Computed values

crystal & space group & theory & result \\
\hline
Ta$_{2}$MoMn & Fm$\bar{3}$m, No. 225 & DFT-LDA & cell volume V 236.8 Å³; number of formula units Z 4 \\
Bi$_{2}$O$_{2}$Se & I4/mmm, No. 139 & PBE0 & volume of the conventional unit cell (10 atoms) 183.9 Å³ \\
CsTiSSe & Pmm2 & PET-OMat-S (machine-learned potential) & cell volume V (Z = 1) 138.5 Å³; volume per atom 34.63 Å³ \\
BiAl4Se5 & P1 & r2SCAN+rVV10 & cell volume V (Z = 2) 519.2 Å³ \\
AuCuSn$_{2}$ & P$\bar{3}$m1, No. 164 & GGA-PBEsol & unit-cell volume (4 atoms) 81.22 Å³; volume per atom 20.30 Å³ \\
La$_{2}$CoGe$_{3}$ & Fmmm, No. 69 & r2SCAN meta-GGA & unit-cell volume (Z = 8) 1082 Å³ \\
RbK2Mg3H9 & R-3m & r2SCAN meta-GGA & cell volume (hexagonal axes, 45 atoms) 648.9 Å³ \\
SiGe5 & Imm2 & SevenNet-0 (machine-learned potential) & conventional cell volume (12 atoms) 275.9 Å³ \\
alpha-B$_{6}$O & - & r2SCAN+D3 & unit-cell volume (hexagonal axes, 42 atoms) 304.5 Å³; volume per atom 7.250 Å³ \\
CaAl$_{2}$Si$_{2}$O$_{8}$ & P$\bar{3}$, No. 147 & PET-OMAD-S (machine-learned potential) & unit cell volume 167.2 Å³; number of formula units Z 1 \\
Cs2AgBiCl6 double perovskite & Fm-3m & BEEF-vdW & unit cell volume (Z = 4) 1369 Å³ \\
SnPbCo$_2$Nd & P4/nmm, No. 129 & GGA-PBE & cell volume V (10 atoms) 207.8 Å³ \\